Computed values

Hf2TiN (Immm) | r2SCAN, from the optical spectrum | plasma frequency of the conduction electrons 3.68 eV